At the r²SCAN+rVV10 level, Rb2AgAuBr6 (I4/mmm) shows an E_hull of 0.0 meV/atom, a cohesive energy of 2.76 eV/atom, a calculated density of 4.97 g/cm³ and a ΔEf with SOC of -1.007 eV/atom.

According to r²SCAN+rVV10, LaGaSe2 (P21/m) has an E_hull of 56 meV/atom, a cohesive energy of 4.75 eV/atom and a calculated density of 6.18 g/cm³.

At the r²SCAN+rVV10 level, TaTl2SCl5 (I4mm, tetragonal) shows an E_hull of 0.0 meV/atom, a cohesive energy of 3.94 eV/atom, a calculated density of 5.63 g/cm³ and a ΔEf with SOC of -1.374 eV/atom.

At the r²SCAN+rVV10 level, GaSbTe3 (P21/m, monoclinic) shows an E_hull of 45 meV/atom, a cohesive energy of 2.88 eV/atom, a calculated density of 5.74 g/cm³ and a ΔEf with SOC of -0.201 eV/atom.

At the r²SCAN+rVV10 level, ZnPbBr4 (I41/amd, tetragonal) shows an E_hull of 58 meV/atom, a cohesive energy of 2.76 eV/atom, a calculated density of 4.97 g/cm³ and a ΔEf with SOC of -0.923 eV/atom.

According to r²SCAN+rVV10, SrPb2(BO3)2 (P-3) has an E_hull of 38 meV/atom, a cohesive energy of 5.76 eV/atom, a calculated density of 5.55 g/cm³ and a ΔEf with SOC of -2.275 eV/atom.

At the r²SCAN+rVV10 level, TlHgInI2 (P21/m) shows an E_hull of 43 meV/atom, a cohesive energy of 2.18 eV/atom, a calculated density of 7.30 g/cm³ and a ΔEf with SOC of -0.409 eV/atom.

According to r2SCAN, SrGa4O7 (Pmn21) has an E_hull of 67 meV/atom, a cohesive energy of 4.99 eV/atom and a calculated density of 4.69 g/cm³.

At the r2SCAN level, Li4ICl3 (Pmn21) shows an E_hull of 14 meV/atom, a cohesive energy of 3.32 eV/atom, a calculated density of 2.34 g/cm³ and a ΔEf with SOC of -1.883 eV/atom.

At the r²SCAN+rVV10 level, Ca3SbBr3 (Pm-3m) shows an E_hull of 0.0 meV/atom, a cohesive energy of 3.92 eV/atom, a calculated density of 3.58 g/cm³ and a ΔEf with SOC of -1.936 eV/atom.

According to r²SCAN+U, Sr2CoRuO6 (C2/m) has an E_hull of 0.0 meV/atom and a calculated density of 5.98 g/cm³.

At the r2SCAN level, K2PtN3O6Cl3 (P21/m, monoclinic) shows an E_hull of 5 meV/atom, a cohesive energy of 3.73 eV/atom, a calculated density of 3.20 g/cm³ and a ΔEf with SOC of -0.885 eV/atom.

At the r2SCAN level, YLi3S3 (R-3, rhombohedral) shows an E_hull of 20 meV/atom, a cohesive energy of 4.37 eV/atom and a calculated density of 2.53 g/cm³.

At the r²SCAN+rVV10 level, GaCuBrCl3 (P1, triclinic) shows an E_hull of 2 meV/atom, a cohesive energy of 3.15 eV/atom and a calculated density of 3.58 g/cm³.

According to r²SCAN+U+rVV10, K3Na3MnCl8 (R-3m) has an E_hull of 34 meV/atom and a calculated density of 2.19 g/cm³.

At the r²SCAN+rVV10 level, AgAcRaS3 (C2/m, monoclinic) shows an E_hull of 44 meV/atom, a cohesive energy of 4.83 eV/atom, a calculated density of 6.37 g/cm³ and a ΔEf with SOC of -1.846 eV/atom.

According to r2SCAN, NpAgO4 (P21/c, monoclinic) has an E_hull of 29 meV/atom, a cohesive energy of 5.11 eV/atom, a calculated density of 7.57 g/cm³ and a ΔEf with SOC of -2.061 eV/atom.

At the r²SCAN+rVV10 level, HgLi6I8 (Fm-3m, cubic) shows an E_hull of 13 meV/atom, a cohesive energy of 2.62 eV/atom, a calculated density of 4.87 g/cm³ and a ΔEf with SOC of -1.132 eV/atom.

At the r²SCAN+rVV10 level, Cs2Pd3USe6 (Fmmm) shows an E_hull of 0.0 meV/atom, a cohesive energy of 4.14 eV/atom, a calculated density of 6.21 g/cm³ and a ΔEf with SOC of -1.049 eV/atom.

At the r²SCAN+rVV10 level, C28H34N4O2 (P-1, triclinic) shows an E_hull of 137 meV/atom, a cohesive energy of 4.84 eV/atom and a calculated density of 1.36 g/cm³.

At the r²SCAN+rVV10 level, CsRbPtH2 (R3m) shows an E_hull of 24 meV/atom, a cohesive energy of 2.83 eV/atom, a calculated density of 4.71 g/cm³ and a ΔEf with SOC of -0.324 eV/atom.

According to r2SCAN, Cs2TeF6 (P-3m1, trigonal) has an E_hull of 36 meV/atom, a cohesive energy of 3.62 eV/atom, a calculated density of 4.64 g/cm³ and a ΔEf with SOC of -2.617 eV/atom.

According to r2SCAN, IrRuF6 (P312, trigonal) has an E_hull of 34 meV/atom, a cohesive energy of 4.02 eV/atom, a calculated density of 7.15 g/cm³ and a ΔEf with SOC of -1.700 eV/atom.

At the r²SCAN+rVV10 level, C20H10BF2N3S4 (P-1, triclinic) shows an E_hull of 246 meV/atom, a cohesive energy of 5.45 eV/atom and a calculated density of 1.68 g/cm³.